When tetragonal Ge2 Mg1 Y2 (P4/mbm) (wavelength: 633, thickness: 10) is calculated with PBE, from the optical spectrum, the conduction-electron plasma energy is 2.66 eV. Measurements on unstrained SiC (3C, F-43m) find a hole mass of 0.45 m_e. When 3C-carborundum (F-43m) (uniaxial strain ∥ [001]: -3%) is calculated with DFT-LDA, the directionally averaged hole effective mass (harmonic mean) is 0.505 m_e, the strain energy per atom is 9.151 meV atom⁻¹ and the stress along the uniaxial loading direction (positive for tension) is -9.365 GPa. When monoclinic Cr1 N6 P2 Ti1 (C2/c) is calculated with DFT (r2SCAN), the net magnetic moment μ is 0.0 μ_B/atom. We ran MACE-MPA-0 (machine-learned potential) on orthorhombic Au1 Cu1 Sn8 (C222) and found that its mean atomic volume is 25 A^3/atom. We ran DFT (r2SCAN) on orthorhombic Na1 Pd3 Si1 Sn1 (Imm2) and found that its ρ is 7.34 g/cm3, its E_hull (compound itself excluded from the hull) is -3 meV atom⁻¹, its cohesive energy (E_coh) is 4.12 eV per atom and its N(EF) is 0.19 per eV per atom. We ran DFT (r2SCAN) on trigonal P2 Si3 (P3m1) and found that its high-frequency dielectric constant ε∞ (r2SCAN) is 8.72. When rhombohedral Fe5 La2 Ni12 (R-3m) (double counting: fixed, kelvin: 600) is calculated with PBEsol+DMFT at 600 K with a fixed double counting, paramagnetic, the paramagnetic DMFT band gap is 0.0 eV, the largest persistent on-site moment along one axis in the paramagnetic DMFT solution is 2.2 Bohr magnetons and the maximum DMFT instantaneous local moment √⟨m_z²⟩ is 2.55 Bohr magnetons. We ran PBEsol+D3 on tetragonal Cd2 Hg1 S1 Se2 (I-4m2) (remark: doubtful: the gap is so narrow that the bands may be inverted) and found that its directionally averaged hole effective mass (harmonic mean) is 0.081 m_e. When hexagonal Cu1 Sn1 Zr1 (P63mc) is calculated with a learned potential, which relaxed it where DFT didn't, the MLFF-relaxed volume is 18.37 A^3/atom, the energy of formation from structural optimisation using only a machine-learning force field is -0.475 eV per atom and the MLIP E_hull (MLIP-relaxed structure) is 8 meV atom⁻¹. We ran rev-vdW-DF2 on a nanosheet of monoclinic Pt1 S2 Se2 Sn1 (C2/m) (1 layer thick) and found that its cleavage energy is 0.4 J m⁻². When orthorhombic diantimony triselenide (Pnma) is calculated with r2SCAN+rVV10, the net magnetic moment μ is 0.0 μ_B/atom. When Cd(OH)Br (R3m) is calculated with r2SCAN+rVV10, the ρ is 5.42 g/cm3, the E_hull (compound itself excluded from the hull) is -4 meV atom⁻¹ and the cohesive energy (E_coh) is 3.15 eV per atom. When PrMnCo4 (P-6m2) (double counting: fixed, kelvin: 1200) is calculated with PBEsol+DMFT at 1200 K with a fixed double counting, paramagnetic (remark: 4f levels left out; 4f moments left out), the paramagnetic DMFT band gap is 0.0 eV, the largest persistent on-site moment along one axis in the paramagnetic DMFT solution is 3.1 Bohr magnetons and the maximum DMFT instantaneous local moment √⟨m_z²⟩ is 3.35 Bohr magnetons. When thortveitite-type YPS ((100) biaxial strain, ε = +1.5%) is calculated with DFT-LDA, the calculated lowest direct band-gap energy E_dir is 4.712 eV. We ran DFT (PBEsol) on cubic H6 Pt1 Sr2 (Fm-3m) and found that its resistivity of a square wire of width 8 nm at 300 K is 139.4 μΩ·cm. We ran r2SCAN+U on triclinic Ga1 Li2 Ni1 O4 (P-1) and found that its E_form is -1.9 eV per atom.